Calculated properties

Q: What does r2SCAN give for recoil-free γ-ray resonance absorption by neptunium-237 in rhombohedral Np2H4S (No. 166)?
A: The isomer shift at Np nuclei (NpAl2 standard) is 20 mm/s.

Q: What does r2SCAN give for recoil-free γ-ray resonance absorption by neptunium-237 in monoclinic NpAc2O5 (No. 15)?
A: The isomer shift at Np nuclei (NpAl2 standard) is -7 mm/s.